Calculated properties

Calculations on La2NiIn5Ga5 (space group No. 119) with DFT (PBE) yield a cell volume V of 619.6 Å³, a number of formula units Z of 2 and a volume per atom of 23.83 Å³. Calculations on BaSnN2 (space group I-42d) with r2SCAN meta-GGA yield a cell volume V (Z = 4) of 296.6 Å³ and a volume per atom of 18.54 Å³. Calculations on RbLuPo2 (space group No. 166) with DFT (PBEsol) (remark: doubtful: it relaxed to a cell whose proportions differ from the given one's by over 8%) yield a cell volume V (hexagonal axes, 12 atoms) of 449.4 Å³. With r2SCAN meta-GGA, we obtain for YVGe3 (space group No. 194) a cell volume V of 185.1 Å³ and a number of atoms in the cell of 10. Calculations on NaCuSn (space group No. 194) with DFT (PBE) yield a cell volume V of 121.8 Å³, a number of formula units Z of 2 and a volume per atom of 20.31 Å³. With PBE+U, we obtain for weberite-type Ag2NiAlF7 a cell volume V of 575.5 Å³ and a number of atoms in the cell of 44. Calculations on FeSb2O6 (space group No. 163) with DFT (PBEsol) yield a cell volume V of 205.8 Å³, a number of formula units Z of 2 and a volume per atom of 11.43 Å³. Calculations on Cd6Te3S2Se (space group No. 8) with vdW-DF yield a cell volume V of 809.7 Å³ and a number of atoms in the cell of 24. Calculations on SrCaPd2O6 (space group No. 38) with DFT (PBEsol) yield a cell volume V of 232.9 Å³ and a number of formula units Z of 2. Calculations on wurtzite HgTe with PET-OMat-S (machine-learned potential) yield a cell volume V (Z = 2) of 148.1 Å³. With r2SCAN meta-GGA, we obtain for Rb2PbS3 (space group No. 12) a cell volume V of 828.0 Å³ and a number of atoms in the cell of 24. With r2SCAN meta-GGA, we obtain for La4Nb4W5O27 (space group No. 65) a cell volume V of 1094 Å³ and a number of formula units Z of 2. Calculations on C16H30Cl4N4O2U (space group No. 2) with r²SCAN+rVV10 yield a cell volume V (Z = 1) of 574.6 Å³. Calculations on Lu5Ge3 (space group No. 193) with rev-vdW-DF2 yield a cell volume V (Z = 2) of 361.6 Å³. With r²SCAN+rVV10, we obtain for TiPtSb (space group F-43m) a cell volume V of 240.0 Å³ and a number of atoms in the cell of 12. Calculations on GaInN2 (space group P3m1) with r2SCAN meta-GGA yield a cell volume V of 54.05 Å³, a number of formula units Z of 1 and a volume per atom of 13.51 Å³.